First-principles data

Within r2SCAN, triclinic Li<sub>6</sub>Pb<sub>2</sub>O<sub>7</sub> (space group P-1) is found to have a gravimetric heat capacity at constant volume (298 K) of 0.513 J/g·K.
tetragonal Ag<sub>2</sub>MgSnTe<sub>4</sub> (space group I-4) was studied in r2SCAN+rVV10, where its gravimetric heat capacity at constant volume (298 K) equals 0.222 J/g·K.
monoclinic RuAsTe (space group P2<sub>1</sub>/c) was studied in r2SCAN, where its gravimetric heat capacity at constant volume (298 K) equals 0.229 J/g·K.
monoclinic InCr<sub>2</sub>F<sub>6</sub> (space group C2) was studied in r2SCAN+U, where its gravimetric heat capacity at constant volume (298 K) equals 0.575 J/g·K.
monoclinic CaGa<sub>2</sub>O<sub>4</sub> was studied in r2SCAN, where its gravimetric heat capacity at constant volume (298 K) equals 0.544 J/g·K.
tetragonal Ba<sub>5</sub>OSe<sub>4</sub> (space group I4) was studied in r2SCAN+rVV10, where its gravimetric heat capacity at constant volume (298 K) equals 0.238 J/g·K.
Within r2SCAN, orthorhombic Rb<sub>2</sub>BeF<sub>4</sub> (space group Pnma) is found to have a gravimetric heat capacity at constant volume (298 K) of 0.562 J/g·K.